First-principles data

DFT (r2SCAN) run on Hg2SSe (space group Pmn21) finished: formation energy = -0.24 eV per atom
DFT (r2SCAN) run on orthorhombic terbium platinum silicide TbPtSi (space group Pnma, No. 62) finished: formation energy = -1.29 eV per atom
r²SCAN+rVV10 run on monoclinic barium bismuth tantalum sulfide Ba2BiTaS6 (space group C2/m, No. 12) finished: formation energy = -1.49 eV per atom
r²SCAN+rVV10 run on Tl3La2TbS6 (space group C2/m) finished: formation energy = -1.73 eV per atom
r²SCAN+U run on triclinic sodium ferrate(IV) (space group P-1, No. 2) finished: formation energy = -1.61 eV per atom
r²SCAN+rVV10 run on hexagonal scandium aluminum zirconium nitride Sc4AlZrN4 (space group P63/mmc, No. 194) finished: formation energy = -1.85 eV per atom
DFT (r2SCAN) run on orthorhombic Mn-Fe compound Mn13Fe3 (space group Amm2, No. 38) finished: formation energy = 0.04 eV per atom
PET-OMat-S (machine-learned potential) run on tetragonal Au-Ag compound Au3Ag2 (space group I4/mmm, No. 139) finished: formation energy = -0.06 eV per atom
DFT (r2SCAN) run on orthorhombic Ac3O4Br (space group Cmcm, No. 63) finished: formation energy = -3.48 eV per atom
DFT (r2SCAN) run on monoclinic radium lanthanum tantalum oxide Ra2LaTaO6 (space group C2/m, No. 12) finished: formation energy = -3.32 eV per atom
r²SCAN+rVV10 run on monoclinic platinum pentafluoride (space group C2/c, No. 15) finished: formation energy = -1.32 eV per atom
DFT-PBEsol run on tetragonal La-Au-Zn-In compound LaAu4ZnIn (space group I-4m2, No. 119) finished: formation energy = -0.54 eV per atom